First-principles data

PBEsol run on hexagonal Na3Sb in P63/mmc finished: conventional cell volume (8 atoms) = 230.7 Å³
PBEsol run on La4PSb3 in Cmmm finished: unit cell volume = 508.4 Å³, number of formula units Z = 2
LDA run on ilmenite MgSnO3 finished: unit-cell volume (hexagonal axes, Z = 6) = 330.5 Å³, volume per atom = 11.02 Å³
r²SCAN+U run on LiNiO2 in C2/m finished: volume of the unit cell = 267.5 Å³, number of formula units Z = 8
LAK run on Pb2Hg3S4Se in Imm2 finished: unit cell volume = 637.3 Å³, number of formula units Z = 2
r²SCAN+U run on CsCdBr3 in P63/mmc finished: cell volume (Z = 2) = 352.9 Å³
r²SCAN+U run on Ba2CoFeO6 in C2/m finished: unit cell volume = 547.6 Å³, number of atoms in the cell = 40
PET-OMAD-S (machine-learned potential) run on CsAlSe2 in Ama2 finished: volume of the unit cell = 590.6 Å³, number of atoms in the cell = 16
r²SCAN+rVV10 run on YBiIrO5 in P21/c finished: cell volume V (32 atoms) = 386.6 Å³
LDA run on Gd2Mg3Tl3 in Cmmm finished: unit cell volume (Z = 2) = 377.3 Å³
Stillinger-Weber (force field) run on Cd2Hg4Se3Te3 in P3m1 finished: unit-cell volume (12 atoms) = 369.6 Å³
LDA run on TiRh5 in Cmmm finished: unit cell volume (12 atoms) = 161.1 Å³
OFR2 run on NbFe4Pd in F-43m finished: cell volume V (Z = 4) = 298.4 Å³, volume per atom = 12.44 Å³
MACE-MPA-0 (machine-learned potential) run on USn3 in Pm-3m (remark: not the ground state) finished: unit cell volume (Z = 1) = 100.7 Å³
PBEsol run on Ca6SeTe3S2 in C2 finished: cell volume = 652.3 Å³, number of formula units Z = 2, volume per atom = 27.18 Å³
r2SCAN run on Si7O2N7H3 in P1 finished: unit cell volume (19 atoms) = 226.7 Å³